First-principles data

compound, symmetry, functional, result
LiCa2CuN2, P4_2/mnm, DFT (r2SCAN), "electrons per atom (filled shells, Cu 3d) 9.5; band centre from the valence band top (filled shells, Cu 3d) -2.47 eV; electrons per atom (filled shells, N 2p) 4.8; band centre from the valence band top (filled shells, N 2p) -1.92 eV"
YSc2In, Immm, DFT (r2SCAN), "electrons per atom (filled shells, In 5p) 2.6; band centre from the Fermi level (filled shells, In 5p) -2.02 eV"
Ba2Ca(VO)2(PO4)4, Pc, DFT (r2SCAN), "electrons per atom (filled shells, Ba 5p) 6.0; band centre from the valence band top (filled shells, Ba 5p) -10.09 eV; electrons per atom (filled shells, V 3d) 2.9; band centre from the valence band top (filled shells, V 3d) -3.90 eV; electrons per atom (filled shells, P 3p) 1.0; band centre from the valence band top (filled shells, P 3p) -4.81 eV"
Y2MgAg2, P4/mbm, DFT (r2SCAN), "electrons per atom (filled shells, Y 4d) 2.3; band centre from the Fermi level (filled shells, Y 4d) -1.68 eV; electrons per atom (filled shells, Ag 4d) 9.7; band centre from the Fermi level (filled shells, Ag 4d) -5.43 eV"
Zr2NiPdSn2, Pm, DFT (r2SCAN), "electrons per atom (filled shells, Zr 4d) 3.0; band centre from the valence band top (filled shells, Zr 4d) -2.05 eV; electrons per atom (filled shells, Ni 3d) 8.8; band centre from the valence band top (filled shells, Ni 3d) -2.13 eV; electrons per atom (filled shells, Pd 4d) 9.2; band centre from the valence band top (filled shells, Pd 4d) -3.90 eV"
Ra2GdPaO6, Fm-3m, DFT (r2SCAN), "electrons per atom (filled shells, Pa 5f) 1.6; band centre from the valence band top (filled shells, Pa 5f) -1.70 eV; electrons per atom (filled shells, O 2p) 4.9; band centre from the valence band top (filled shells, O 2p) -1.84 eV"
Ag2(NO3)Cl, Pnma, DFT (r2SCAN), "electrons per atom (filled shells, Ag 4d) 9.9; band centre from the valence band top (filled shells, Ag 4d) -1.82 eV; electrons per atom (filled shells, N 2p) 1.8; band centre from the valence band top (filled shells, N 2p) -8.89 eV; electrons per atom (filled shells, Cl 3p) 5.6; band centre from the valence band top (filled shells, Cl 3p) -3.17 eV"
Y4PtSn8, Pmm2, DFT (r2SCAN), "electrons per atom (filled shells, Y 4d) 2.2; band centre from the Fermi level (filled shells, Y 4d) -2.19 eV; electrons per atom (filled shells, Pt 5d) 9.1; band centre from the Fermi level (filled shells, Pt 5d) -3.82 eV; electrons per atom (filled shells, Sn 5s) 1.4; band centre from the Fermi level (filled shells, Sn 5s) -7.41 eV"